{"formula": "NASICON-type RbTi2(PO4)3", "xc": "MS2", "isotropic shear modulus [GPa]": 62.4, "isotropic Young's modulus [GPa]": 161, "isotropic Poisson's ratio": 0.287, "elastic constant C11 [GPa]": 178, "elastic constant C12 [GPa]": 70.0, "elastic constant C13 [GPa]": 108}
{"formula": "Na2ZnAlF7", "sg": "Imma", "xc": "hybrid DFT (HSE06)", "calculated band gap [eV]": 7.37}
{"formula": "MgNiO2", "sg": "I41/amd", "xc": "rigid-ion Morse (force field)", "remark": "not the ground state", "volume [Å³/atom]": 9.4}
{"formula": "monoclinic vanadium gallium carbide (V8GaC4)", "sg": "No. 12", "xc": "DFT (r2SCAN)", "elastic constant (C11) [GPa]": 405, "elastic constant (C12) [GPa]": 118, "elastic constant (C13) [GPa]": 125, "elastic constant (C22) [GPa]": 401, "elastic constant (C23) [GPa]": 135, "elastic constant (C33) [GPa]": 383}
{"formula": "cubic Be-Fe compound Be5Fe", "sg": "No. 216", "case": "under uniaxial strain of +3% in the [001] direction, other dimensions fixed", "xc": "DFT-LDA", "density of states within about 0.2 eV of the Fermi level [states/eV per atom]": 0.561, "spin polarisation near the Fermi level [%]": -44.86, "largest spin moment on one atom [μB]": 1.094, "magnetocrystalline anisotropy (positive for an easy axis) [meV/atom]": 0.005, "magnetocrystalline anisotropy per volume (positive for an easy axis) [MJ/m³]": 0.098, "orbital moment of the most magnetic element [μB]": 0.112}
{"formula": "monoclinic molybdenum trioxide", "sg": "No. 7", "xc": "r²SCAN+rVV10", "energy above hull [meV/atom]": 17, "cohesive energy [eV/atom]": 5.71, "density [g/cm³]": 4.62, "lab value": "MoO3 (rhombic, Pnma): cohesive energy = 5.5367 eV per atom (0 K), density = 4.7 g/cm³"}
{"formula": "Ca3Ni4In2", "sg": "C2/m", "xc": "DFT (r2SCAN)", "interband ε2 (3 eV)": 8.3, "interband ε2 (5 eV)": 3.9}
{"formula": "orthorhombic BeSiN2", "sg": "Pna21", "case": "(100) surface, 7.5 Å film", "xc": "DFT (r2SCAN)", "surface energy [J/m2]": 2.54}
{"formula": "tetragonal Ba3InSe4Br", "sg": "No. 140", "case": "point defect F_Se", "xc": "hybrid DFT (HSE06)", "transition level above valence band (+1/-1) [eV]": 1.97, "transition level below conduction band (+1/-1) [eV]": 1.17}
{"formula": "trigonal Pb6STe5", "sg": "No. 164", "case": "(10-10) surface plane, 7.8 Å thick film", "xc": "vdW-DF-cx", "surface ionization energy [eV]": 4.80}
{"formula": "orthorhombic niobium vanadium carbide (NbV2C)", "sg": "No. 63", "case": "(010) surface plane", "xc": "DFT (r2SCAN)", "surface energy [J/m2]": 2.83}
{"formula": "ZnIrTaO6", "sg": "P42nm", "xc": "DFT (r2SCAN)", "energy above hull [meV/atom]": 70, "cohesive energy [eV/atom]": 5.57, "density [g/cm³]": 8.87, "formation energy with spin-orbit coupling [eV/atom]": -1.850}
{"formula": "monoclinic Au2Ga2Se3S", "sg": "No. 5", "case": "temp. 600 K", "xc": "DFT (r2SCAN)", "median free path (heat carriers) [nm]": 14, "median speed (heat carriers) [km/s]": 1.5, "median lifetime (heat carriers) [ps]": 8.2}
{"formula": "tetragonal silver cadmium aluminum selenide (AgCd2AlSe4)", "sg": "No. 121", "xc": "optB88-vdW", "mean electron mass [m_e]": 0.09}
{"formula": "orthorhombic BaLaAgSe2S", "sg": "No. 63", "xc": "r²SCAN+rVV10", "bulk over shear modulus": 1.82, "longitudinal sound speed [km/s]": 3.86, "transverse sound speed [km/s]": 2.18, "mean sound speed [km/s]": 2.42, "Debye temperature [K]": 239, "minimum lattice thermal conductivity [W/(m K)]": 0.50}
{"formula": "titanium dioxide(B)", "sg": "No. 12", "case": "point defect Al_Ti, 4i, frac. coords. 0.19 0 0.78, growth conditions minimizing the defect's E_form", "xc": "r²SCAN with HSE06 band edges", "remark": "further charges may be stable", "formation energy with Fermi level at valence band top (charge -1) [eV]": 2.78}
{"formula": "P63/mmc NbSe2(0001) on R-3m Sb2Te2Se(0001)", "xc": "r²SCAN+rVV10", "shortest distance across [Å]": 3.47, "interface dipole [eV]": 0.864}
{"formula": "monoclinic La6SiSb2Se3", "sg": "No. 12", "case": "121Sb Mössbauer parameters", "xc": "r²SCAN+rVV10", "isomer shift against InSb (Sb) [mm/s]": 1.15, "quadrupole coupling (Sb) [mm/s]": -0.83, "field gradient Vzz (Sb) [×10²¹ V/m²]": 1.90, "field gradient's asymmetry (Sb)": 0.40}
{"formula": "tetragonal Rh-Pt-Zn compound Rh2PtZn", "sg": "No. 119", "xc": "DFT (r2SCAN)", "interband ε2 (0.5 eV)": 113, "interband ε2 (0.75 eV)": 79, "interband ε2 (1 eV)": 60, "interband ε2 (1.25 eV)": 55, "interband ε2 (1.5 eV)": 42, "interband ε2 (2 eV)": 36}
{"formula": "rhombohedral lead tin selenide (Pb3SnSe4)", "sg": "No. 166", "case": "under biaxial strain of -3% in the (0001) plane", "xc": "CHGNet 0.3.0 (machine-learned potential)", "remark": "without LO-TO splitting", "top optical phonon [cm-1]": 111}
{"formula": "orthorhombic yttrium manganese carbide (YMnC2)", "sg": "No. 63", "xc": "DFT (PBEsol)", "plasma energy (carriers by spin, majority) [eV]": 2.4, "states at Fermi level (carriers by spin, majority) [per eV per atom]": 0.17, "electron phonon coupling lambda (carriers by spin, majority)": 0.33, "transport electron phonon coupling (carriers by spin, majority)": 0.33, "plasma energy (carriers by spin, minority) [eV]": 2.3, "states at Fermi level (carriers by spin, minority) [per eV per atom]": 0.39}
{"formula": "Ba2YTaO6", "sg": "I4/m", "case": "Ti on Ta's site", "xc": "r²SCAN with HSE06 band edges", "unpaired electrons (charge +1)": 0.00, "unpaired electrons (charge 0)": 1, "unpaired electrons (charge -1)": 0.00, "unpaired electrons (charge -2)": 1}
{"formula": "tetragonal UGeMoO6", "sg": "No. 102", "xc": "r²SCAN+U", "volume [Å³/atom]": 12.1}
{"formula": "triclinic C9H14ClNO4S2", "sg": "No. 2", "xc": "hybrid DFT (HSE06)", "calculated least direct gap [eV]": 4.85, "calculated band gap with spin-orbit coupling [eV]": 4.77}
{"formula": "P-6m2 TaN(11-20) on I-42d AgAlTe2(101)", "xc": "r²SCAN+rVV10 with HSE06 band edges", "remark": "this method failed a lab check: a barrier's change between two metals on one substrate", "electron barrier [eV]": 1.11, "hole barrier [eV]": 0.856}
{"formula": "boron arsenide", "case": "Ar_i migration, zinc-blende, q = 0", "xc": "DFT (r2SCAN)", "remark": "this method missed its lab check", "migration barrier (in all three dimensions) [eV]": 1.81}
{"formula": "LiZnP", "sg": "P63/mmc", "xc": "the relaxation of a second structure type (r²SCAN)", "calculated change of the functional's gap to the half-Heusler form [eV]": -0.26, "change of volume to the half-Heusler form [%]": -6.6}
{"formula": "monoclinic strontium bismuth scandium oxide (Sr2BiScO6)", "sg": "No. 14", "xc": "r²SCAN+rVV10", "volume [Å³/atom]": 13.7}
{"formula": "Sr4MgZnAl2In4", "sg": "P1", "xc": "r²SCAN+D3(BJ)", "calculated band gap [eV]": 0.00}
{"formula": "rhombohedral Sr3AgSbO6", "sg": "No. 167", "case": "121Sb Mössbauer parameters", "xc": "DFT (r2SCAN)", "isomer shift against InSb (Sb) [mm/s]": 7.67, "quadrupole coupling (Sb) [mm/s]": -0.66, "field gradient Vzz (Sb) [×10²¹ V/m²]": 1.49, "field gradient's asymmetry (Sb)": 0.00}
{"formula": "monoclinic C16H12CoN2O6", "sg": "No. 14", "xc": "r²SCAN+rVV10", "gap slope with pressure [meV/GPa]": -59.0, "calculated gap slope with log volume [eV]": 1.14, "calculated least direct gap slope with log volume [eV]": 1.14, "log moment slope with log volume": 0.00, "hydrostatic bulk modulus [GPa]": 19.3}
{"formula": "monoclinic C8H10N4OS2", "sg": "No. 4", "xc": "r²SCAN+rVV10", "shear modulus [GPa]": 4.6, "Young's modulus [GPa]": 12.4, "Poisson ratio": 0.35, "density [g/cm³]": 1.59, "hydrostatic bulk modulus [GPa]": 12.5, "universal anisotropy index": 1.0}